DFT results

r²SCAN run on SrAu2Ga2 (P4/nmm), (001) surface, ending in half a plane of Sr over Au finished: WF = 2.2 eV
PET-MAD-S 1.6 (machine-learned potential) run on 4Hc-TaSe2, Ti dopant on a Ta site (site 1 of 2), 1 in 16 (remark: doubtful: it includes the strain energy of another functional's geometry) finished: substitutional energy = -0.5 eV